Computed values

Within DFT-PBEsol, Ti5S8 in C2/m is found to have a unit cell volume (26 atoms) of 449.5 Å³.